Simulation summary

When Sr₂Al₂SiO₇ (P2₁) is calculated with HSE06, the theoretical band gap is 5.98 eV. Experimentally, Sr2Al2SiO7 (tetragonal, P-421m) has an optical gap of 5.72 eV (powder, host absorption edge, undoped, diffuse reflectance).
When HfCd (P4/nmm) is calculated with r2SCAN, the interband ε2 (3 eV) is 20 and the interband ε2 (5 eV) is 5.5.
When Gd₅V₂O₁₂ (C2) is calculated with r2SCAN+U, the energy above hull is 8 meV/atom and the density is 7.10 g/cm³.
We ran r2SCAN+rVV10 on a (001)-oriented surface of BiSe₂ (C2/m) and found that its surface energy is 0.26 J/m².